Simulation summary

crystal & symmetry & functional & remark & result \\
\hline
MnFe & No. 221 & r²SCAN & - & cell volume V (Z = 1) 23.58 Å³; volume per atom 11.79 Å³ \\
Ba2Sc2Au2Te3Se3 & Pm & HSE & - & cell volume V 346.5 Å³; number of formula units Z 1 \\
Co$_3$Fe$_2$ & No. 12 & MEAM (force field) & - & cell volume V (Z = 2) 114.2 Å³ \\
CdMgS$_2$ & No. 156 & PET-OMAD-S (machine-learned potential) & - & cell volume V 189.2 Å³; number of atoms in the cell 8 \\
WMoS8 & P1 & r2SCAN+rVV10 & - & cell volume V 462.8 Å³; number of formula units Z 2; volume per atom 23.14 Å³ \\
BaLiP & No. 187 & HSEsol & - & cell volume V (Z = 1) 73.47 Å³; volume per atom 24.49 Å³ \\
In$_2$CTe & No. 160 & GGA-PBEsol & - & cell volume V (hexagonal axes) 292.6 Å³; number of atoms in the cell 12 \\
GaMo$_2$C & No. 160 & GGA-PBEsol & - & cell volume V (hexagonal axes) 155.0 Å³; number of atoms in the cell 12 \\
NiMn$_2$Pt$_6$Fe$_3$ & No. 12 & MACE-MPA-0 (machine-learned potential) & not the ground state & cell volume V 341.9 Å³; number of atoms in the cell 24 \\
In$_2$PdAgZr$_2$Mg$_2$ & No. 115 & GGA-PBEsol & - & cell volume V (8 atoms) 155.3 Å³; volume per atom 19.42 Å³ \\
Ni$_3$PdSi$_4$ & No. 6 & r²SCAN & - & cell volume V 101.3 Å³; number of atoms in the cell 8 \\
Ag$_{16}$Cd$_8$Ge$_7$RuS$_{32}$ & No. 1 & r2SCANh & - & cell volume V 1472 Å³; number of atoms in the cell 64 \\
Pd$_3$Li$_2$SO$_8$ & No. 166 & SevenNet-l3i5 (machine-learned potential) & - & cell volume V (hexagonal axes, 42 atoms) 486.7 Å³ \\
ZrHfCN & No. 160 & SevenNet-0 (machine-learned potential) & - & cell volume V (hexagonal axes) 149.5 Å³; number of atoms in the cell 12 \\
Sn$_3$CuAs$_4$ & No. 31 & r2SCAN+rVV10 & - & cell volume V (Z = 2) 420.0 Å³ \\
Mn$_3$Nb$_2$Ge & No. 194 & r²SCAN & - & cell volume V (Z = 2) 176.4 Å³; volume per atom 14.70 Å³ \\
Co$_4$Th$_7$Si$_9$ & No. 174 & r²SCAN & - & cell volume V 407.6 Å³; number of formula units Z 1 \\
Cs$_3$TaO$_2$S$_2$ & Imm2 & r²SCAN & - & cell volume V (16 atoms) 567.0 Å³ \\
La$_4$AsO$_2$ & No. 63 & r2SCAN+rVV10 & - & cell volume V (28 atoms) 622.4 Å³ \\
NbTaLi$_2$N$_4$ & No. 12 & DFT-LDA & - & cell volume V 159.6 Å³; number of atoms in the cell 16 \\
TaHfB$_4$ & No. 71 & r²SCAN & - & cell volume V (Z = 2) 113.5 Å³ \\
MoIrO$_5$ & No. 38 & GGA-PBE & - & cell volume V 185.9 Å³; number of atoms in the cell 14; volume per atom 13.28 Å³ \\
NiAsP & Pmn21 & r²SCAN & - & cell volume V 89.82 Å³; number of atoms in the cell 6 \\
ZnSrOS & No. 61 & r²SCAN & - & cell volume V (32 atoms) 624.3 Å³ \\